r²SCAN+U and HSE06 run on MoO₄Sr₂ (Pbca, No. 61) finished: strongest infrared line = 588 cm-1, strongest infrared line's intensity = 1435 km/mol, total infrared intensity = 7373 km/mol, highest polar longitudinal frequency = 736 cm-1
r²SCAN+U+rVV10 and HSE06 run on Ca2FeO3Br (P4/nmm) finished: strongest infrared line = 315 cm-1, strongest infrared line's intensity = 1383 km/mol, total infrared intensity = 4883 km/mol, highest polar longitudinal frequency = 759 cm-1
r²SCAN+rVV10 and r²SCAN run on As2S3O12 (P21/c) finished: strongest infrared line = 809 cm-1, strongest infrared line's intensity = 2994 km/mol, total infrared intensity = 12263 km/mol, highest polar longitudinal frequency = 1397 cm-1
r²SCAN+rVV10 and r²SCAN run on N₂Se₂Sn (C2/m, No. 12) finished: strongest infrared line = 150 cm-1, strongest infrared line's intensity = 348 km/mol, total infrared intensity = 708 km/mol, highest polar longitudinal frequency = 263 cm-1
r²SCAN+rVV10 and r²SCAN run on GeAsS (Pnna) finished: strongest infrared line = 346 cm-1, strongest infrared line's intensity = 101 km/mol, total infrared intensity = 527 km/mol, highest polar longitudinal frequency = 415 cm-1
r2SCAN run on Au₂Ga₂S₃Se (C2, No. 5) finished: strongest infrared line = 293 cm-1, strongest infrared line's intensity = 329 km/mol, total infrared intensity = 1815 km/mol, highest polar longitudinal frequency = 384 cm-1
r2SCAN run on Mg₃Nb₂O₈ (Cmce, No. 64) finished: strongest infrared line = 752 cm-1, strongest infrared line's intensity = 1665 km/mol, total infrared intensity = 9799 km/mol, highest polar longitudinal frequency = 891 cm-1
r²SCAN+rVV10 and r²SCAN run on In₂Te₃ (I4₁md, No. 109) finished: strongest infrared line = 142 cm-1, strongest infrared line's intensity = 214 km/mol, total infrared intensity = 559 km/mol, highest polar longitudinal frequency = 209 cm-1
r²SCAN+U and HSE06 run on ZrTiF6 (R-3m) finished: strongest infrared line = 508 cm-1, strongest infrared line's intensity = 1763 km/mol, total infrared intensity = 3065 km/mol, highest polar longitudinal frequency = 629 cm-1
r²SCAN+U and HSE06 run on orthorhombic perovskite NdO₃Ti finished: strongest infrared line = 350 cm-1, strongest infrared line's intensity = 884 km/mol, total infrared intensity = 5180 km/mol, highest polar longitudinal frequency = 681 cm-1
r2SCAN run on HfZrO4 (I41/a) finished: strongest infrared line = 452 cm-1, strongest infrared line's intensity = 3366 km/mol, total infrared intensity = 6931 km/mol, highest polar longitudinal frequency = 735 cm-1
r²SCAN+U and HSE06 run on Bi₂CuFeO₆ (R3, No. 146) finished: strongest infrared line = 299 cm-1, strongest infrared line's intensity = 2593 km/mol, total infrared intensity = 11266 km/mol, highest polar longitudinal frequency = 601 cm-1
r²SCAN+rVV10 and r²SCAN run on GePb₂S₄ (P2₁/c, No. 14) finished: strongest infrared line = 380 cm-1, strongest infrared line's intensity = 289 km/mol, total infrared intensity = 3173 km/mol, highest polar longitudinal frequency = 419 cm-1
r2SCAN run on LiY3Si2O8F2 (C2/c) finished: strongest infrared line = 913 cm-1, strongest infrared line's intensity = 1365 km/mol, total infrared intensity = 10769 km/mol, highest polar longitudinal frequency = 1026 cm-1
r²SCAN+rVV10 and r²SCAN run on AsGeTe₃ (P3̄1m, No. 162) finished: strongest infrared line = 52 cm-1, strongest infrared line's intensity = 875 km/mol, total infrared intensity = 2295 km/mol, highest polar longitudinal frequency = 235 cm-1
r²SCAN+rVV10 and r²SCAN run on CdI2-type GeI₂ finished: strongest infrared line = 60 cm-1, strongest infrared line's intensity = 794 km/mol, total infrared intensity = 845 km/mol, highest polar longitudinal frequency = 188 cm-1
r²SCAN+rVV10 and r²SCAN run on ClISn (Pnma, No. 62) finished: strongest infrared line = 46 cm-1, strongest infrared line's intensity = 310 km/mol, total infrared intensity = 743 km/mol, highest polar longitudinal frequency = 248 cm-1